K2RhTe3O12 in R-3m by r²SCAN => largest spin moment within a sphere 0.50 μB
YAlO2S in P4mm, ε_biax = -1.2% in the (001) plane by LAK => onset of strong absorption (10 per μm) 5.122 eV, reflectance at 589 nm 12.77 %, refractive index at 589 nm 2.112, extinction coefficient at 589 nm 0.000, refractive index at 193 nm 2.825, extinction coefficient at 193 nm 0.817